Simulation summary

HgCd₃S₃Te in P3m1, trigonal (in the HgMg₃S₃Te lattice) was studied in MACE-MPA-0 (machine-learned potential), where its polycrystalline shear modulus in the Voigt-Reuss-Hill approximation equals 7.95 GPa, its modulus of elasticity (Hill average) equals 22.85 GPa, its elastic stiffness c11 equals 71.11 GPa, its elastic stiffness c12 equals 57.76 GPa, its elastic stiffness c13 equals 50.19 GPa and its elastic stiffness c33 equals 82.64 GPa.
Within Stillinger-Weber (force field), Cd₄ZnSTeSe₃ in C2, monoclinic is found to have a polycrystalline shear modulus in the Voigt-Reuss-Hill approximation of 30.68 GPa, a modulus of elasticity (Hill average) of 77.86 GPa, a maximum phonon frequency at Γ (simulation cell) of 365.8 1/cm, a ΔE_mix vs. Imm2 Cd₄ZnSTe₄ and Imm2 Cd₄ZnSSe₄ of 8.065 meV per atom, a Poisson's ratio (Hill) of 0.269 and a polycrystalline longitudinal sound velocity of 4.180 km/s.
Within PET-OMat-S (machine-learned potential), Fe₃Pt in Pmmn, orthorhombic is found to have a polycrystalline shear modulus in the Voigt-Reuss-Hill approximation of 83.01 GPa, a modulus of elasticity (Hill average) of 197.2 GPa, a maximum phonon frequency at Γ (simulation cell) of 264.0 1/cm, a Poisson's ratio (Hill) of 0.188, a polycrystalline longitudinal sound velocity of 4.070 km/s and a transverse sound velocity vt of the polycrystalline aggregate of 2.524 km/s.
Within PBEsol, Cs₄Rb₂OTe₂ in C2/m, monoclinic is found to have a polycrystalline shear modulus in the Voigt-Reuss-Hill approximation of 7.96 GPa, a modulus of elasticity (Hill average) of 20.28 GPa, a maximum phonon frequency at Γ (simulation cell) of 236.7 1/cm, a ΔE_mix vs. P3̄m1 Cs₆OTe₂ and P3̄m1 Rb₆OTe₂ of 4.132 meV per atom, a Poisson's ratio (Hill) of 0.273 and a polycrystalline longitudinal sound velocity of 2.359 km/s.
Within PET-MAD-S 1.6 (machine-learned potential), Li₂CuPS₄ in Pc, monoclinic is found to have a polycrystalline shear modulus in the Voigt-Reuss-Hill approximation of 20.37 GPa, a modulus of elasticity (Hill average) of 53.14 GPa, a Poisson's ratio (Hill) of 0.304, a polycrystalline longitudinal sound velocity of 5.257 km/s, a transverse sound velocity vt of the polycrystalline aggregate of 2.787 km/s and a θD from elastic constants of 349.2 K.
Within PBEsol, NiTl2F6 in P-3m1 is found to have a polycrystalline shear modulus in the Voigt-Reuss-Hill approximation of 9.75 GPa, a modulus of elasticity (Hill average) of 26.42 GPa, an elastic stiffness c11 of 57.67 GPa, an elastic stiffness c12 of 29.12 GPa and an elastic stiffness c13 of 17.23 GPa.
Sc2CuGa2 in Amm2 was studied in MACE-MPA-0 (machine-learned potential), where its polycrystalline shear modulus in the Voigt-Reuss-Hill approximation equals 47.63 GPa, its modulus of elasticity (Hill average) equals 119.2 GPa, its Poisson's ratio (Hill) equals 0.252, its polycrystalline longitudinal sound velocity equals 5.099 km/s, its transverse sound velocity vt of the polycrystalline aggregate equals 2.938 km/s and its θD from elastic constants equals 373.2 K.
InAl₂Ga₄P₄Sb₃ in Cm, monoclinic was studied in PET-OMat-S+D3(BJ) (machine-learned potential), where its polycrystalline shear modulus in the Voigt-Reuss-Hill approximation equals 34.06 GPa, its modulus of elasticity (Hill average) equals 86.59 GPa, its maximum phonon frequency at Γ (simulation cell) equals 425.9 1/cm, its ΔE_mix vs. Cm InGa₆P₄Sb₃ and Cm InAl₆P₄Sb₃ equals -10.67 meV per atom, its Poisson's ratio (Hill) equals 0.271 and its theoretical Vickers hardness (Hv, empirical model) equals 5.143 GPa.